Simulation summary

crystal & space group & system & method & remark & result \\
\hline
C22H22O4 & P-1 & - & r2SCAN+rVV10 & - & calculated direct band gap 2.41 eV \\
Mg₂Pd₆BAs & P1̄, triclinic & - & DFT-r2SCAN & - & V_zz(Mg) -1.31 ×10²¹ V/m²; EFG asymmetry parameter η at the Mg site 0.44; size of the Mg NMR quadrupolar coupling C_Q 6.32 MHz; highest-frequency Mg NQR line 1.83 MHz; V_zz(B) 0.16 ×10²¹ V/m²; EFG asymmetry parameter η at the B site 0.83 \\
CeY2Cd9 & Immm & - & DFT-r2SCAN & doubtful: it includes the strain energy of another functional's geometry & heat of formation -0.30 eV/atom \\
Ir₃S₂ & R32, rhombohedral & - & DFT-r2SCAN & - & lattice parameter along the a axis 5.988 Å; lattice constant c 7.736 Å; ρ 13.29 g/cm^3; average nearest-neighbor distance 2.329 Å; average distance from S to its 6 nearest neighbors 2.411 Å \\
CsCu₂MoBr₈ & C2/m, monoclinic & - & r2SCAN+U+rVV10 & - & ρλ along the worst axis 614 ×10⁻¹⁶ Ω m²; current spin polarization 100 % \\
MgCu2PbSe4 & I-4 & - & DFT-PBEsol & - & density of states within about 0.2 eV of the Fermi energy 0.306 states/eV per atom \\
Mg₃Ir₂Ag (110) surface & P4/mmm, tetragonal & slab thickness = 6.7 Å & DFT-HSE06 & - & calculated bandgap 0.00 eV \\
CsPb₂VBr₈ & P1̄, triclinic & - & r2SCAN+U+rVV10 & - & calculated bandgap 1.42 eV \\
Bi2NiSbO8 & Cmmm & - & r2SCAN+U & - & modulus of rigidity (G) 72.8 GPa; Young modulus 190 GPa; ν 0.31; ρ 7.87 g/cm^3; hydrostatic bulk modulus 161 GPa; elastic anisotropy index Aᵁ 1.7 \\
Y₂Pt₃Zn & Fmmm, orthorhombic & - & DFT-r2SCAN & - & average interband ε₂ between 800 and 2500 nm 30 \\
Y₂Rh₂CuSi₃ & Amm2, orthorhombic & - & DFT-r2SCAN & - & Tc with μ* = 0.10 0.15 K; Tc with μ* = 0.16 0.00 K \\
Ca₂LaPt₂ & P2₁/m, monoclinic & - & DFT-r2SCAN & - & V_zz(La) 14.2 ×10²¹ V/m²; EFG asymmetry parameter η at the La site 0.09; size of the La NMR quadrupolar coupling C_Q 70.7 MHz; highest-frequency La NQR line 15.1 MHz \\
FrCuThS3 & Cmcm & - & r2SCAN+rVV10 & - & V_zz(Th) 14.5 ×10²¹ V/m²; EFG asymmetry parameter η at the Th site 0.65; size of the Th NMR quadrupolar coupling C_Q 1089 MHz; highest-frequency Th NQR line 305 MHz \\
Ta4CoIr5Al6 & I-42m & - & DFT-PBEsol & - & magnetic moment per atom 0.06 μB per atom \\
ZnAlON & Pna2₁, orthorhombic & - & DFT-r2SCAN & - & heat of formation -1.70 eV/atom \\
TlLaSe₂ & P6₃/mmc, hexagonal & - & r2SCAN+rVV10 & - & minimum lanthanum–selenium bond distance d_min 3.01 Å; minimum thallium–selenium bond distance d_min 3.34 Å \\
C₁₀H₁₅NO & P2₁, monoclinic & - & r2SCAN+rVV10 & - & V_zz(O) 15.6 ×10²¹ V/m²; EFG asymmetry parameter η at the O site 0.93; size of the O NMR quadrupolar coupling C_Q 9.68 MHz; highest-frequency O NQR line 2.59 MHz; V_zz(N) -9.78 ×10²¹ V/m²; EFG asymmetry parameter η at the N site 0.03 \\
DyPS₄ & I4₁/acd, tetragonal & V_Dy, 8a site at x = 0, y = 0.25, z = 0.38, growth conditions giving the lowest defect formation energy & r2SCAN with HSE06 band edges & further charges may be stable & defect formation energy at the valence band maximum (q = +1) 0.89 eV; defect formation energy at the valence band maximum (q = 0) 2.45 eV; defect formation energy at the valence band maximum (q = -1) 3.25 eV; defect formation energy at the valence band maximum (q = -2) 4.73 eV; defect formation energy at the valence band maximum (q = -3) 6.26 eV \\
Sr₂Pd₃GaAl₄ & P4̄m2, tetragonal & - & DFT-r2SCAN & - & heat of formation -0.67 eV/atom \\
Mg₂SiS₄ & I4̄2m, tetragonal & - & DFT-r2SCAN & - & single-crystal elastic constant C11 59.9 GPa; single-crystal elastic constant C12 25.3 GPa; single-crystal elastic constant C13 34.3 GPa; single-crystal elastic constant C33 45.2 GPa; single-crystal elastic constant C44 24.8 GPa; single-crystal elastic constant C66 17.4 GPa \\
KNaAg₂C₄N₄ & P2/m, monoclinic & under 8 GPa & PET-OMat-S (machine-learned potential) & without LO-TO splitting & highest-frequency Γ mode without LO–TO splitting 2195 1/cm \\
HfZrTa₂Si₂ & I4mm, tetragonal & - & DFT-r2SCAN & - & average volume of hafnium atoms by Bader partitioning 15.6 Å3; average volume of zirconium atoms by Bader partitioning 15.2 Å3; average volume of tantalum atoms by Bader partitioning 16.4 Å3; average volume of silicon atoms by Bader partitioning 21.9 Å3 \\
SrSb₂F₁₂ & P1̄, triclinic & positive charge carriers (holes) & r2SCAN + spin-orbit coupling & The holes are so heavy that they may hop rather than move in bands, which the calculation assumes & thermoelectric power at room temperature and a carrier density of 1e+18 cm⁻³ 813 μV K⁻¹; thermoelectric power at room temperature and a carrier density of 1e+19 cm⁻³ 615 μV K⁻¹; thermoelectric power at room temperature and a carrier density of 1e+20 cm⁻³ 417 μV K⁻¹; thermoelectric power at room temperature and a carrier density of 1e+21 cm⁻³ 222 μV K⁻¹ \\
Ag₃NbSe₂S₂ & Cmm2, orthorhombic & - & r2SCAN and r2SCAN+rVV10 & - & maximum polar LO phonon wavenumber 396 1/cm \\